Q: What does HSE12 give for a 2D slab of IrSnS4 (C2/m) (4-layer slab)?
A: The electron work function is 6.92 eV.

Q: What does r2SCAN meta-GGA give for MgRh3B (Pm-3m)?
A: The mean Bader basin volume V_Bader of Mg is 5.6 Å3, the mean Bader basin volume V_Bader of Rh is 18.6 Å3 and the mean Bader basin volume V_Bader of B is 6.0 Å3.

Q: What does MS1 give for Ga2Al4AsBi5 (P3m1)?
A: The mean atomic volume is 30.7 Å3/atom.

Task: estimate the r2SCAN meta-GGA result for the (10-10) surface of V3AlC2 (P63/mmc) (ending in 0.5 Al (out of VAl) over V (out of VC), C (out of VC), VAl0.5 (out of VAl) and VC).
Answer: mean of the two principal surface stresses (tension positive) 1.8 N/m

Q: What does r2SCAN+rVV10 give for AgNTe2 (Cmmm)?
A: The Ag-4d N(E_F) per eV per Ag atom is 0.11, the N-2p N(E_F) per eV per N atom is 0.004, the Te-5s N(E_F) per eV per Te atom is 0.019 and the Te-5p N(E_F) per eV per Te atom is 0.54.

Q: What does r2SCAN meta-GGA give for Y2MnIr3Si4 (P-4m2)?
A: The yttrium 4d occupation number per atom is 2.1, the mean energy of the filled yttrium 4d states measured from the Fermi level is -2.84 eV, the manganese 3d occupation number per atom is 5.7, the mean energy of the filled manganese 3d states measured from the Fermi level is -2.83 eV, the iridium 5d occupation number per atom is 8.1 and the mean energy of the filled iridium 5d states measured from the Fermi level is -3.44 eV.

Q: What does r2SCAN meta-GGA give for a (100)-oriented MgRu2O6 surface (P42/mnm) (terminated by 2 O over O)?
A: The surface energy γ is 1.25 J/m2.

Q: What does r2SCAN+DMFT at 600 K with a fixed double counting, paramagnetic give for Co6Si2B (P-62m)?
A: The E_g (DMFT, paramagnetic) is 0.0 eV, the largest single-axis instantaneous local moment from dynamical mean-field theory is 1.42 μ_B and the largest dynamically screened local magnetic moment along a single axis in the paramagnetic phase (DMFT) is 0.38 μ_B.

Q: What does r2SCAN+U give for a neutral P-site vacancy (VP) in alpha-CrPO4 (Wyckoff position 8g (0.25, 0.57, 0.25), P-rich limit)?
A: The formation energy E_f is 10.98 eV.

Task: estimate the r2SCAN meta-GGA result for Sr2Pt4Ga3Sn (P-4m2).
Answer: spectral extent of optical hyperbolicity 0.00 eV and average interband contribution to Im(ε) in the 800–2500 nm range 41

Q: What does r2SCAN meta-GGA give for Cs2ReF7 (C2/c)?
A: The μ_0M is 0.13 T.

Q: What does HSE06 hybrid DFT give for SmN (Fm-3m)?
A: The intrinsic electrical conductivity divided by the relaxation time at 600 K is 0.020 ×10¹⁸ per Ω m s and the intrinsic electrical conductivity divided by the relaxation time at 900 K is 0.31 ×10¹⁸ per Ω m s.

Q: What does r2SCAN+U give for SrAg3Mn4O12 (Im-3)?
A: The reflectivity for light of wavelength 450 nm is 27 %, the reflectivity for light of wavelength 550 nm is 29 %, the reflectivity for light of wavelength 633 nm is 23 % and the reflectivity for light of wavelength 650 nm is 23 %.

Task: estimate the r2SCAN meta-GGA result for YPtAg (P-1).
Answer: unscreened Drude plasma energy 3.71 eV, smallest eigenvalue of the unscreened plasma frequency tensor 3.35 eV, lowest bulk plasmon energy 10.89 eV, localized surface plasmon resonance quality factor −ε_1/ε_2 at 633 nm 0.01, solar absorptance of an opaque sample 46 % and T_lum (film thickness 10 nm) 36 %

Q: What does HSE06 hybrid DFT give for Y2ZnNiO6 (R-3)?
A: The theoretical band gap is 2.56 eV.

Task: estimate the r2SCAN+rVV10 result for Na2TlLaCl6 (R3).
Answer: mean Bader basin volume V_Bader of Na 9.1 Å3, mean Bader basin volume V_Bader of Tl 33.0 Å3, mean Bader basin volume V_Bader of La 21.6 Å3 and mean Bader basin volume V_Bader of Cl 35.1 Å3

Task: estimate the r2SCAN meta-GGA result for BaSrCdAs2 (Cmc21) ((001) biaxial strain, ε = -2%) (remark: without LO-TO splitting).
Answer: highest phonon wavenumber at q = 0 (without LO–TO splitting) 185 1/cm

Task: estimate the DFT (PBEsol) result for Li2ScGaTe4 (I-4).
Answer: mean atomic volume 31.1 Å3/atom

Q: What does r2SCAN meta-GGA give for La2AlN3 (C2/c)?
A: The pressure coefficient dω/dp of the highest optical phonon is 7.3 cm-1/GPa, the mode Grüneisen parameter of the highest-frequency phonon is 1.09, the minimum mode Grüneisen parameter for frequencies at or above 50 cm-1 is 0.51 and the bulk modulus B is 131 GPa.

Q: What does r2SCAN+rVV10 shifted to the HSE06 gap give for Ca3SnI2 (Immm)?
A: The refractive index n_a at 589 nm is 2.67, the n_b(589 nm) is 3.39 and the refractive index n_c at 589 nm is 3.68.

Task: estimate the r2SCAN+rVV10 shifted to the HSE06 gap result for CsGdCdTe3 (Cmcm).
Answer: long-wavelength limit of the optical refractive index n_∞ 2.52, clamped-ion dielectric permittivity ε(∞) 6.35, refractive index at 589 nm 2.79, Δn (long-wavelength limit) 0.157, birefringence at 589 nm 0.241 and direct absorption edge (α = 1 μm⁻¹) 2.48 eV

Task: estimate the r2SCAN+rVV10 with HSE06 band edges result for substitutional Cl on the S site (ClS) in Ag3TaS4 (P-43m) (in the growth environment that most promotes this defect).
Answer: formation energy (E_F = E_g/2) 1.81 eV

Task: estimate the r2SCAN meta-GGA result for petedunnite (CaZnSi2O6).
Answer: Ca RMS displacement per axis at 298 K 0.087 angstrom, Zn RMS displacement per axis at 298 K 0.077 angstrom, Si RMS displacement per axis at 298 K 0.063 angstrom and O RMS displacement per axis at 298 K 0.081 angstrom

Q: What does r2SCAN meta-GGA give for InNiSn (F-43m)?
A: The mean atomic volume is 19.6 Å3/atom.

Task: estimate the r2SCAN+rVV10 result for Hf19.5Y16.6O63.9 glass (remark: a learned potential made the glass).
Answer: density d 7.63 g cm⁻³

Q: What does r2SCAN+rVV10 give for Ca2GeS4 (Fddd)?
A: The C44 is 12.1 GPa, the C55 is 20.7 GPa and the C66 is 20.3 GPa.

Q: What does r2SCAN+rVV10 give for Sr8As5Cl (I-4)?
A: The convex hull distance ΔE_hull is 0.0 meV atom⁻¹, the cohesive energy E_c is 3.86 eV/atom and the ρ_calc is 4.42 g cm⁻³.

Q: What does r2SCAN+rVV10 give for ReO2Cl3 (Pnnm) (remark: without LO-TO splitting)?
A: The highest phonon wavenumber at q = 0 (without LO–TO splitting) is 1035 1/cm.

Task: estimate the r2SCAN meta-GGA result for KVO2(SO4) (P212121) (remark: signs depend on the cell's orientation).
Answer: piezoelectric tensor component e14 -0.07 C/m², piezoelectric tensor component e25 -0.09 C/m² and piezoelectric tensor component e36 -0.07 C/m²

Q: What does HSE12s give for S substituting for O in K3FeO2 (P41212) (1 in 8)?
A: The theoretical widest band gap in the vicinity of the Fermi level is 1.925 eV, the theoretical E_LUMO − E_HOMO is 1.925 eV, the total spin magnetic moment of the cell is 12 μ_B and the maximum local spin moment is 2.853 μ_B.

Q: What does HSE06 hybrid DFT give for CaIrNi (Imma)?
A: The theoretical band gap is 0.00 eV.

Q: What does r2SCAN+U give for MgMnV4O12 (C2)?
A: The magnitude of the Mn quadrupole coupling constant is 21.6 MHz and the highest-frequency Mn NQR line is 6.08 MHz.